BaAuAlGe2 (I4mm) by r2SCAN -> Re ε$_{r}$ at 633 nm wavelength -4.7, imaginary part of the relative permittivity at 633 nm 13
SrNi$_{2}$Ir (R$\bar{3}$m) by r2SCAN -> Re ε$_{r}$ at 633 nm wavelength -5.3, imaginary part of the relative permittivity at 633 nm 20